First-principles data

compound  symmetry  theory  result
trigonal Li₃LaAs₂  P3̄m1, no. 164  hybrid DFT (HSE06)  cell volume 114.5 Å³; number of atoms in the cell 6
rhombohedral CaGeTe₂  R3̄m, no. 166  PET-OMAD-S (machine-learned potential)  volume of the conventional unit cell (hexagonal axes) 346.5 Å³; number of atoms in the cell 12